Calculated properties

Crystal; Symmetry; Method; Result
Ga₂MnNaAs; P4/nmm, #129; GGA-PBE; volume of the unit cell (Z = 2) 198.3 Å³
MnGa2Al6; P-62m; PET-OMat-S (machine-learned potential); volume of the conventional unit cell (9 atoms) 143.8 Å³
ZnPd₃Lu₂Si₄; P4̄m2, #115; DFT-LDA; volume of the conventional unit cell (Z = 1) 158.9 Å³
CuPd₅Mn₂; I4/mmm, #139; r2SCAN meta-GGA; "volume of the conventional unit cell (16 atoms) 232.1 Å³; volume per atom 14.51 Å³"
WO2; Fm-3m; r2SCAN meta-GGA; "cell volume V 117.9 Å³; number of formula units Z 4"
CuCo; Pm3̄m, #221; MEAM (force field); unit cell volume (2 atoms) 23.33 Å³
Ga₄PtIr₃; P4/mmm, #123; r2SCAN meta-GGA; unit cell volume (8 atoms) 113.0 Å³
C15 Ni₂Sc; -; r2SCAN meta-GGA; "cell volume V (Z = 8) 320.6 Å³; volume per atom 13.36 Å³"
ScKO₂; R3̄m, #166; r2SCAN meta-GGA; "unit-cell volume (hexagonal axes) 165.0 Å³; number of formula units Z 3; volume per atom 13.75 Å³"
MoWSTeSe₂; Pm, #6; PBE+D3(BJ); "cell volume 245.6 Å³; number of atoms in the cell 12; volume per atom 20.46 Å³"
Rh₄₈CsTe₈; P4mm, #99; r²SCAN+rVV10; "volume of the unit cell 987.8 Å³; number of atoms in the cell 57"
AlSc₂; P6̄2m, #189; r2SCAN meta-GGA; "cell volume 195.9 Å³; number of formula units Z 3; volume per atom 21.77 Å³"